Simulation summary

## Mg$_{4}$Zn$_{3}$O$_{7}$ (magnesium zinc oxide) in No. 139, biaxial ε$_{∥}$ = -1.5%, (001) plane
DFT-r2SCAN results
elastic strain energy: 4.519 meV per atom
mean in-plane stress σ$_{∥}$ (positive = tensile): -5.160 GPa

## Pb7S3SeTe3 in R3m, -4.5% biaxial strain in the (10-10) plane
SevenNet-0 (machine-learned potential) results
elastic strain energy: 23.34 meV per atom
mean in-plane stress σ$_{∥}$ (positive = tensile): -2.750 GPa

## Ge$_{13}$SiSn$_{2}$ in No. 156, shear strain of +1.8% between the [0001] and [11-20] directions
DFT-r2SCAN results
elastic strain energy: 0.998 meV per atom
shear stress τ: 0.737 GPa

## NaTl$_{3}$Br$_{4}$ (sodium thallium bromide) in No. 65, [010] axis strained uniaxially by +2%
DFT-PBEsol results
elastic strain energy: 1.694 meV per atom
uniaxial stress σ (positive in tension): 0.779 GPa

## TiMoS$_{4}$ (titanium molybdenum sulfide) in No. 187, biaxial ε$_{∥}$ = -1%, (0001) plane
GFN1-xTB (tight binding) results
remark: doubtful: it relaxed to a cell whose proportions differ from the given one's by over 8%
elastic strain energy: 1.805 meV per atom
mean in-plane stress σ$_{∥}$ (positive = tensile): -1.890 GPa

## Lu$_{3}$ScSb$_{4}$ (lutetium scandium antimonide) in No. 221, [111] axis strained uniaxially by -1.5%
DFT-r2SCAN results
remark: doubtful
elastic strain energy: 0.438 meV per atom

## KAgSe (potassium silver selenide) in No. 129, shear strain of +3.6% between the [001] and [110] directions
r²SCAN+D3(BJ) results
elastic strain energy: 1.211 meV per atom
shear stress τ: 0.428 GPa

## CaClO$_{2}$Sb in No. 11, biaxial ε$_{∥}$ = +2%, (001) plane
PBEsol+D3(BJ) results
elastic strain energy: 3.976 meV per atom
mean in-plane stress σ$_{∥}$ (positive = tensile): 1.894 GPa